SrAlGaS4 [I222] was studied in PET-OMat-S (machine-learned potential), where its Voigt–Reuss–Hill shear modulus equals 20.88 GPa, its Young's modulus E in the Hill approximation equals 52.42 GPa, its maximum zone-centre phonon frequency ω_max of the modelled cell equals 456.1 1/cm, its mixing enthalpy with respect to I422 SrAl2S4 and I422 SrGa2S4 equals 0.553 meV/atom, its Hill-averaged Poisson ratio equals 0.255 and its aggregate compressional wave velocity VP equals 4.548 km/s.

Electrons in 3R-WS2 [R3m] was studied in r2SCAN + spin-orbit coupling (remark: The undoped crystal's own electrons and holes change the coefficient by 10 μV/K or more up to 10¹⁸ per cm³ at 900 K, and the second set's often at heavier doping and lower temperature too. Those values hang on the gap, and on giving electrons and holes the same relaxation time. r2SCAN usually makes a gap too narrow. HSE06 gives these bands a gap of 1.45 eV), where its thermopower S with 1e+18 carriers/cm³ at 900 K equals -685 μV K⁻¹, its thermopower S with 1e+19 carriers/cm³ at 900 K equals -525 μV K⁻¹, its thermopower S with 1e+20 carriers/cm³ at 900 K equals -333 μV K⁻¹ and its thermopower S with 1e+21 carriers/cm³ at 900 K equals -168 μV K⁻¹.

Within r2SCAN with HSE06 band edges, c-BN(110) with a VNi2 overlayer (remark: this method failed its lab check) is found to have an electron barrier height of 2.94 eV and a hole barrier height of 2.84 eV.

Within r2SCAN shifted to the HSE06 gap + spin-orbit coupling, AgBiSe2 [R-3m] is found to have a real part of the refractive index at 589 nm with the electric field perpendicular to c of 4.62 and a refractive index for 589 nm light polarised parallel to the c-axis of 3.92.

Within DFT-r2SCAN, tetragonal Mg2Rh5GeSi2 [P4/mbm] is found to have a magnitude of the Ge quadrupole coupling constant of 14.3 MHz, a Ge NQR frequency ν_NQR (highest line) of 2.39 MHz, a principal EFG component Vzz at the Si site of -2.42 ×10²¹ V/m² and a ηQ(Si) of 0.29.

Within r2SCAN+U, monoclinic Co3V(PO4)4 [Pm] is found to have a hole effective mass at 3° from the normal to the ab plane of 5.1 mₑ and a valence-band hole effective mass at an angle of 3° to a of 50 mₑ.

triclinic VTaS4 [P-1] was studied in MACE-MPA-0 (machine-learned potential), where its formation energy per atom equals -0.83 eV per atom.

Within r2SCAN + spin-orbit coupling, tetragonal MoCrNi2 [P4/mmm] is found to have a MCA energy of 0.19 meV per magnetic atom, a magnetic hardness parameter of 2.38, a theoretical (BH)_max of 28 kJ/m³ and a spin magnetization of 0.38 T.

orthorhombic B3NP2 [Imm2] (-3% uniaxial strain along [010]) was studied in DFT-PBEsol, where its strain-induced change in total energy equals 13.66 meV/atom and its uniaxial stress (tension positive) equals -15.57 GPa.

Within DFT-HSE06, Sr2ZrTaO6 [Fm-3m] (-1.5% uniaxial strain along [110]) is found to have an electronic density of states near the Fermi level (within about 0.2 eV) of 0.175 states/eV per atom.

Within MACE-MPA-0 (machine-learned potential), orthorhombic PdAu5In2 [Pmm2] is found to have a formation energy per atom of -0.19 eV per atom.

Within r2SCAN + spin-orbit coupling, free carriers (electrons) in rock salt CsBr [Fm-3m] is found to have a maximum S²σ/τ at room temperature for abs(S) ≥ 100 μV/K of 2.6 ×10¹⁰ W/(m K² s) and a maximum S²σ/τ at 600 K for abs(S) ≥ 100 μV/K of 7.3 ×10¹⁰ W/(m K² s).

tetragonal Ba2In3GaAl4 [P-4m2] was studied in DFT-r2SCAN, where its intensity reflection coefficient at 450 nm equals 64 %, its intensity reflection coefficient at 550 nm equals 60 %, its intensity reflection coefficient at 633 nm equals 58 % and its intensity reflection coefficient at 650 nm equals 58 %.

tetragonal Hf3Mn2Ag [P4/mmm] was studied in DFT-r2SCAN, where its shear modulus equals 60.9 GPa, its E-modulus equals 160 GPa, its lateral contraction ratio ν equals 0.31, its density ρ equals 12.3 g/cm³, its bulk modulus under hydrostatic loading equals 143 GPa and its universal elastic anisotropy (AU) equals 0.38.

Within DFT-r2SCAN, cubic Ba2Sr6PdAu [Fm-3m] is found to have a colour parameter L* of 82, an a* (CIELAB colour) of -9, a yellowness (b*) of 17 and a chroma C* of 19.

Within DFT-r2SCAN, orthorhombic Sc2HfS5 [Cmcm] (remark: without LO-TO splitting) is found to have a highest phonon wavenumber at q = 0 (without LO–TO splitting) of 407 1/cm.